DFT results

MoW2Nb (F-43m)
functional: LDA
cell volume V (Z = 4): 251.9 Å³
volume per atom: 15.75 Å³

Y2CdO4 (Cmcm)
functional: MACE-MPA-0 (machine-learned potential)
cell volume V (28 atoms): 404.6 Å³

MoSnS2Se2 (P-3m1)
functional: r²SCAN+rVV10
cell volume V (Z = 1): 130.9 Å³

NpFe2 (Fd-3m)
functional: PET-OMat-S (machine-learned potential)
cell volume V (Z = 8): 326.0 Å³
volume per atom: 13.58 Å³

SnCu2Se2S (Cmc21)
functional: r²SCAN
cell volume V (24 atoms): 531.8 Å³

Li2H2PCl (Pm)
functional: PBE+D3(BJ)
cell volume V (6 atoms): 80.46 Å³
volume per atom: 13.41 Å³

GaBAs2 (P3m1)
functional: r²SCAN
cell volume V: 72.25 Å³
number of atoms in the cell: 4

PtRuW2 (Pmmm)
functional: r²SCAN
cell volume V (Z = 1): 60.25 Å³